First-principles data

Compound  Symmetry  Method  Result
CsNO3  Pmmn  GGA-PBEsol  unit-cell volume 173.1 Å³; number of formula units Z 2
MoO3  P6/mmm  LDA+U  conventional cell volume (12 atoms) 174.9 Å³
Lu4S3Se  Pm-3m  SOGGA  unit cell volume 154.0 Å³; number of formula units Z 1; volume per atom 19.25 Å³
NiAl  P3m1  EAM (force field)  unit cell volume (6 atoms) 75.29 Å³
Ga6Zn7  R-3m  r²SCAN  unit-cell volume (hexagonal axes) 637.3 Å³; number of atoms in the cell 39
BaO6SrZr2  Pmc2_1  r²SCAN  cell volume (20 atoms) 288.0 Å³; volume per atom 14.40 Å³
BeMg4Se5  I-4  GGA-PBEsol  volume of the unit cell (Z = 2) 480.2 Å³
BeHg3S4  I-42m  r²SCAN+rVV10  volume of the unit cell (Z = 2) 353.3 Å³
AlGeNa  P4/nmm  r²SCAN  volume of the conventional unit cell 126.5 Å³; number of formula units Z 2; volume per atom 21.08 Å³
Ir3La  R-3m  vdW-DF-cx  unit-cell volume (hexagonal axes) 658.3 Å³; number of atoms in the cell 36; volume per atom 18.29 Å³
B2Ir5Y2  R-3m  r²SCAN  cell volume V (hexagonal axes, Z = 6) 807.8 Å³; volume per atom 14.96 Å³
periclase (MgO)  -  MACE-MPA-0 (machine-learned potential)  volume of the unit cell 77.12 Å³; number of atoms in the cell 8
Cu3Au-type Ir3Ta  -  r²SCAN  unit-cell volume 59.20 Å³; number of formula units Z 1; volume per atom 14.80 Å³
Sc4SeTe5  Cm  rev-vdW-DF2  conventional cell volume (20 atoms) 564.4 Å³
SrCuIn5  I4mm  r²SCAN  volume of the conventional unit cell 1069 Å³; number of atoms in the cell 42
CoAl6  Fmmm  GGA-PBEsol  conventional cell volume 413.8 Å³; number of atoms in the cell 28
BLiS2  I-42d  GGA-PBE  cell volume V 239.1 Å³; number of formula units Z 4; volume per atom 14.95 Å³
P2SV3  P6_3/mmc  GGA-PBEsol  cell volume (12 atoms) 153.6 Å³
As4Ga3In  Cm  GGA-PBE  unit cell volume 403.1 Å³; number of atoms in the cell 16
spinel S4Sc2Zn  -  r²SCAN+rVV10  unit cell volume (Z = 8) 1143 Å³
Ag7Zn2Al2  Imm2  r²SCAN  unit cell volume 363.7 Å³; number of formula units Z 2
perovskite F3KMg  -  r²SCAN+rVV10  volume of the conventional unit cell (Z = 1) 61.77 Å³; volume per atom 12.35 Å³
Cu3MgO12Si4  Pmna  r²SCAN+U  cell volume (Z = 2) 457.2 Å³
B2Mn5Sc2Ta  P4/mbm  r²SCAN  unit cell volume 260.8 Å³; number of formula units Z 2; volume per atom 13.04 Å³